We ran PBEsol on TaRh2Al (P4/mmm) and found that its volume of the unit cell is 56.97 Å³, its number of atoms in the cell is 4 and its volume per atom is 14.24 Å³.
When BeCd3SeTe3 (Amm2) is calculated with HSE06, the volume of the unit cell is 483.2 Å³, the number of atoms in the cell is 16 and the volume per atom is 30.20 Å³.